Computed values

compound; symmetry; system; method; remark; specific surface energy [J m-2]
AgIn5Hf2(BO3)8; P-1; (010) surface; r2SCAN meta-GGA; may be polar; 1.10